Q: What does r2SCAN, from the optical spectrum give for Li1 Sn1 [P2/m]?
A: The plasma energy of the free electrons is 6.58 eV.